| crystal | space group | system | theory | result |
|---|---|---|---|---|
| NiRuSn₄ | #140 | - | DFT (r2SCAN) | V_zz(Ni) -1.55 ×10²¹ V/m²; Ni quadrupolar asymmetry parameter η_Q 0.00; absolute value of eQV_zz/h at the nickel nucleus 6.05 MHz; highest-frequency Ni NQR line 3.03 MHz; V_zz(Ru) 2.83 ×10²¹ V/m²; Ru quadrupolar asymmetry parameter η_Q 0.00 |
| CaLaMgZn | #99 | - | DFT (r2SCAN) | unscreened Drude plasma frequency ħω_p 3.31 eV; minimum principal-axis bare plasma energy ħω_p,min 2.91 eV; energy of the lowest-lying plasmon 10.78 eV; negative of the ratio of the real to the imaginary part of the permittivity at 633 nm 0.45; solar energy absorption of an opaque layer 36 %; VLT (10 nm film) 29 % |
| AgCd₂GaSe₄ | #121 | - | HSE06 with spin–orbit coupling | Seebeck coefficient at zero doping and 900 K with 1/τ(E) ∝ DOS(E) -768 μV K⁻¹ |
| Ba₂AlSbO₆ | #225 | (111) facet, outermost layer a half-occupied layer of Al, subsurface BaO₃, from the bulk band edges | hybrid DFT (HSE06) | surface ionization potential (IP) 5.22 eV |
| In5SbS9 | P31m | - | DFT-LDA | theoretical band gap 0.24 eV |
| SrPd₃O₄ | #223 | - | DFT (r2SCAN) | average phonon wavenumber 315 cm⁻¹; Debye temperature from the mean lattice vibrational frequency 603 K; largest frequency gap in the phonon band structure 61 cm⁻¹; zero-point energy (ZPE) 58.5 meV atom⁻¹; heat capacity per unit mass at constant volume and 298 K 0.342 J g⁻¹ K⁻¹ |
| Li₃UO₄ | #139 | - | r2SCAN+U | size of the spin moment per uranium atom with spin-orbit interaction included 0.79 μB |
| Mg2GeSe4 | Pnma | Sb on Ge's site | r2SCAN with HSE06 band edges | emission FWHM at 300 K for hole capture in charge state 0 0.36 eV |